Q: What does r²SCAN+rVV10 give for LaHICl (No. 186)?
A: The hole mass (in the ab plane) is 1.4 m_e and the hole mass (along c) is 10 m_e.

Q: What does r²SCAN+U give for CsCrF4 (P-62m)?
A: The energy above hull is 0.0 meV/atom and the density is 4.19 g/cm³.

Q: What does r²SCAN + spin-orbit coupling give for beta1-NiZn (P4/mmm) (remark: The undoped crystal's own electrons and holes change the coefficient by 10 μV/K or more up to 10²¹ per cm³ at 300 K, up to 10²¹ at 600 K and up to 10²¹ at 900 K, and the second set's often at heavier doping and lower temperature too. Those values, of which some even have their sign reversed, hang on the overlap, and on giving electrons and holes the same relaxation time)?
A: The undoped conductivity over relaxation time (300 K) is 860 ×10¹⁸ per Ω m s, the undoped conductivity over relaxation time (600 K) is 860 ×10¹⁸ per Ω m s and the undoped conductivity over relaxation time (900 K) is 860 ×10¹⁸ per Ω m s.

Task: estimate the r2SCAN result for ZnMg₃Ba₄ (No. 123).
Answer: wavelength (dip in reflectance) 700 nm and reflectance (dip in reflectance) 47 %

Task: estimate the r2SCAN result for the (010) surface of kyanite (Al2SiO5) (P-1).
Answer: surface energy 1.22 J/m2

Task: estimate the r2SCAN result for Zn₂Ru₂CaB (No. 123).
Answer: mean interband ε2 from 800 to 2500 nm 29

Q: What does rev-vdW-DF2 give for Al₂Mo₃W₃ (No. 155)?
A: The density of states within about 0.4 eV of the Fermi level is 0.409 states/eV per atom.

Q: What does r²SCAN + spin-orbit coupling give for p-type conduction in Ti₄CaO₉ (No. 85)?
A: The highest power factor over relaxation time (300 K) is 18 ×10¹⁰ W/(m K² s) and the highest power factor over relaxation time (900 K) is 20 ×10¹⁰ W/(m K² s).